Calculated properties

trigonal PtSeTe (P-3m1, No. 164), neutral point defect v_Pt (next to 3 Se and 3 Te), 36 atoms/cell by r2SCAN+D3(BJ) -> density of states within about 0.4 eV of the Fermi level 0.340 states/eV per atom
Pd3AuBi2Sb6 (R-3) by hybrid DFT (HSE06) -> density of states within about 0.4 eV of the Fermi level 0.348 states/eV per atom
γ-ZrH, point defect Hf_Zr, 6.25% Hf-doped by DFT (r2SCAN) -> density of states within about 0.4 eV of the Fermi level 0.486 states/eV per atom
monoclinic NiCo2Au3O6 (C2/m, No. 12) by hybrid DFT (HSE06) (remark: not the ground state) -> density of states within about 0.4 eV of the Fermi level 0.096 states/eV per atom, spin polarisation near the Fermi level 8.97 %, largest spin moment on one atom 1.691 μB
orthorhombic CrMnWReTa4 (Pmm2, No. 25), (1,1) superlattice by hybrid DFT (HSE06) -> density of states within about 0.4 eV of the Fermi level 0.477 states/eV per atom
Ta5Nb3C8 (R-3m), N substituting for C (site 1 of 4), 4.17% N by DFT-PBEsol -> density of states within about 0.4 eV of the Fermi level 0.331 states/eV per atom
B2 VRu (Pm-3m), In substituting for V, 1 in 16 by hybrid DFT (HSE06) -> density of states within about 0.4 eV of the Fermi level 0.857 states/eV per atom
orthorhombic Al6Cu5Rh (Cmmm, No. 65) by HISS -> density of states within about 0.4 eV of the Fermi level 0.134 states/eV per atom
monoclinic Al2Ga2In2AsN5 (C2, No. 5) by DFT-PBEsol -> density of states within about 0.4 eV of the Fermi level 0.081 states/eV per atom
InTe (Fm-3m) by r2SCAN+SOC -> density of states within about 0.4 eV of the Fermi level 0.432 states/eV per atom
orthorhombic Zn3AuSr2 (Fmmm, No. 69) by r2SCAN+SOC -> density of states within about 0.4 eV of the Fermi level 0.580 states/eV per atom
monoclinic NbZr5C5 (C2/m, No. 12), [001] axis strained uniaxially by +1.5% by optB88-vdW -> density of states within about 0.4 eV of the Fermi level 0.344 states/eV per atom